Computed values

Cu5Pd6Sb (Cmmm) | r2SCAN meta-GGA | resistivity–mean free path product along the worst axis 19.5 ×10⁻¹⁶ Ω m²
GeSe3Si (C2/m), CB electrons | r2SCAN+SOC (remark: The undoped crystal's own electrons and holes change the coefficient by 10 μV/K or more up to 10¹⁸ per cm³ at 900 K, and the second set's often at heavier doping and lower temperature too. Those values hang on the gap, and on giving electrons and holes the same relaxation time. r2SCAN usually makes a gap too narrow. HSE06 gives these bands a gap of 1.55 eV) | thermoelectric power (TEP) at room temperature with doping of 1e+18 per cubic centimetre -430 μV K⁻¹ | thermoelectric power (TEP) at room temperature with doping of 1e+19 per cubic centimetre -236 μV K⁻¹ | thermoelectric power (TEP) at room temperature with doping of 1e+20 per cubic centimetre -78 μV K⁻¹ | thermoelectric power (TEP) at room temperature with doping of 1e+21 per cubic centimetre -37 μV K⁻¹
CdGeO4Tl2 (I-4) | MACE-MPA-0 (machine-learned potential) (remark: without LO-TO splitting) | highest phonon wavenumber at q = 0 (without LO–TO splitting) 688 cm⁻¹
Al4Co5 (I4/mmm), in the Fe4Co5 lattice | DFT (PBEsol) | largest atomic spin magnetic moment 0.854 Bohr magnetons
Mn4Ga4AlIn3 (Imm2) | DFT (PBEsol) (remark: not the ground state) | net magnetization 0.51 μ_B/atom
MoB2O6 (P21), (001) surface | r2SCAN+U+rVV10 | specific surface energy 0.34 J/m2
GaLaNi3Pd (P2/m) | r2SCAN meta-GGA | spectral width of the hyperbolic regime 0.00 eV | average interband ε₂ between 800 and 2500 nm 48
AgCd2GaO4 (I-42m), p-type conduction | HSE06+SOC | maximum power factor per unit relaxation time (PF/τ) at room temperature 28 ×10¹⁰ W/(m K² s) | maximum power factor per unit relaxation time (PF/τ) at 600 K 41 ×10¹⁰ W/(m K² s) | maximum power factor per unit relaxation time (PF/τ) at 900 K 42 ×10¹⁰ W/(m K² s)
potassium pentavanadate (K3V5O14) (P-1) | HSE06 hybrid DFT | calculated Eg 3.72 eV
C13H11NO3S (P-1) | r2SCAN+rVV10 | energy above hull (E_hull) 337 meV per atom | energy of cohesion 4.99 eV per atom | mass per unit volume 1.53 g/cm^3
CaScAlSiO6 (C2) | r2SCAN shifted to the HSE06 gap | refractive index at 589 nm in a direction 17° from the a axis 1.74 | RI at 589 nm (along b) 1.74 | index of refraction at 589 nm for light polarized 33° from the c-axis 1.75
AlHfNbO6 (P4_2nm), (100) face, 7.0 Å thick film | rMS-RPBEl | E_vac − E_VBM 7.30 eV
MnIrBr6 (P-31m) | r2SCAN+U+rVV10 | E_f -0.62 eV per atom
BiS2Sc4 (Cmcm) | r2SCAN+rVV10 | net magnetization 0.00 μ_B/atom
alpha-PbO2-type germanium(IV) oxide, substitutional C on the O site | DD-RSH-CAM (remark: further charges may be stable) | transition level (4+/3+) above Ev 2.62 eV | transition level (4+/3+) below Ec 2.63 eV | triple donor level (3+/2+) above Ev 2.64 eV | triple donor level (3+/2+) below Ec 2.60 eV | double donor level (2+/+) above Ev 2.90 eV | double donor level (2+/+) below Ec 2.35 eV
Pu3Rb4S8Sc (R-3m) | r2SCAN+rVV10 | per-atom electron population of the occupied S(3p) states 4.8 | barycentre of the filled part of the S 3p band referenced to the valence band edge Ev -3.00 eV
AsS2 (C2) | rev-vdW-DF2 | net magnetization 0.00 μ_B/atom
Al2In3Y3 (Cmcm) | r2SCAN meta-GGA | In–Al nearest-neighbor distance 2.74 Å | Y–In nearest-neighbor distance 3.14 Å
copper disulphide (CuS2) (Pa-3) | r2SCAN+rVV10 | Cu-3d N(EF) per eV per Cu atom 0.46 | S-3p N(EF) per eV per S atom 0.45
amorphous Si69Ca31 oxynitride with 50% N | r2SCAN+rVV10 (remark: a learned potential made the glass; this method failed its lab check; its conductivities tend to be low) | Allen–Feldman κ at 600 K 1.17 W m⁻¹ K⁻¹
AuScTe2 (P-42_1m) | r2SCAN+rVV10 (remark: without LO-TO splitting) | highest phonon wavenumber at q = 0 (without LO–TO splitting) 216 cm⁻¹
AlErNi (P-62m) | r2SCAN meta-GGA | mass per unit volume 8.03 g/cm^3 | energy relative to the most stable decomposition products 8 meV per atom | density of states at the Fermi energy 0.73 per eV per atom
Y2ZrSi2 (P4/mbm) | r2SCAN meta-GGA | Si–Si nearest-neighbor distance 2.45 Å | Zr–Si nearest-neighbor distance 2.91 Å | Y–Si nearest-neighbor distance 2.97 Å
AlAs/ZnSe on GaAs(110) | HSE06+SOC (remark: this method failed a lab check: barrier for electrons) | conduction band offset Ec(ZnSe) − Ec(AlAs) -0.180 eV
GeSi2Sn (Fmm2), (010) face, hydrogen-terminated film, 9.7 Å thick | HSE06 hybrid DFT | calculated smallest direct gap 1.494 eV
NpO7P2 (Pa-3) | r2SCAN meta-GGA | net magnetization 0.30 μ_B/atom
As2CuO7Sr (P2_1/c) | HSE06 hybrid DFT | calculated direct gap Eg^dir 4.35 eV
D019 MgCd3 (P63/mmc) | r2SCAN meta-GGA | shear modulus 17 GPa | Young's modulus 45 GPa; vs expt.: shear modulus = 11 GPa (Voigt average from measured stiffnesses)
NbIr2 (I4/mmm) | r2SCAN meta-GGA | calculated Eg 0.00 eV
Hf2Se6Sn (C2/m), neutral Se vacancy (next to 3 Hf), 27 atoms/cell | r2SCAN+D3(BJ) | average outward relaxation of the first-neighbor shell around the defect 0.334 Å | max. displacement of host atoms 0.446 Å
CrGeIrO6 (P42nm) | r2SCAN+U | ⟨q_Bader⟩(Cr) 1.98 e | ⟨q_Bader⟩(Ge) 2.55 e | ⟨q_Bader⟩(Ir) 2.06 e | ⟨q_Bader⟩(O) -1.10 e
AuCu2Mg3Y3 (P-62m) | r2SCAN meta-GGA | electric field gradient Vzz at Y 1.52 ×10²¹ V/m² | Y-site field-gradient asymmetry parameter 0.70 | electric field gradient Vzz at Mg 0.35 ×10²¹ V/m² | Mg-site field-gradient asymmetry parameter 0.87 | Mg quadrupolar coupling constant CQ (absolute value) 1.68 MHz | highest-frequency Mg NQR line 0.455 MHz